## SrZnSnSe4 (space group Ama2)
r2SCAN+rVV10 results
B/G ratio: 1.85
longitudinal elastic wave velocity (vl): 3.56 km s⁻¹
transverse wave speed cT: 2.00 km s⁻¹
average elastic wave velocity vm: 2.22 km s⁻¹
TD: 218 K
theoretical minimum κL: 0.46 W/m·K

## YF3 (space group Cmcm, #63)
r²SCAN results
phonon cutoff frequency: 506 cm⁻¹
frequency of the highest longitudinal optical (LO) mode at the Γ point: 506 cm⁻¹
arithmetic mean of the phonon frequencies: 278 cm⁻¹
Debye temperature from the mean phonon frequency: 533 K
maximum phonon gap: 9 cm⁻¹
ZPE: 51.7 meV/atom

## MgCdSi2P4 (space group I-4, #82), -1.2% biaxial strain in the (001) plane
PET-MAD-S 1.6 (machine-learned potential) results
lowest zone-center optical phonon frequency (negative if imaginary): 91.37 cm⁻¹

## LaTeBr (space group Pnma, #62)
r2SCAN+rVV10 results
cell volume per atom: 30.2 Å^3/atom